DFT results

| Crystal | Space group | Theory | Volume per atom [Å^3/atom] |
|---|---|---|---|
| K₂SiN₂ | Ibam, no. 72 | DFT (r2SCAN) | 16.5 |
| Cs2CeSc2Se6 | C2/m | r2SCAN+rVV10 | 32.2 |